First-principles data

PBEsol gives La3Si2CO9F3 (space group Amm2) a unit cell volume (36 atoms) of 467.3 Å³.
LAK gives NaCl-type SmO a volume of the unit cell of 134.0 Å³ and a number of formula units Z of 4.